We ran DFT (LDA) on an ultrathin sheet of 1T-CoSe2 (2 monolayers) and found that its cleaving energy is 0.71 J m⁻².
When a sheet of CrSeBr (P3m1) (1 layer) is calculated with rVV10, the cleaving energy is 0.34 J m⁻².